Calculated properties

| Crystal | Functional | Interface energy [J m-2] |
|---|---|---|
| ScB2 on F-terminated diamond(110) | r2SCAN | -4.10 |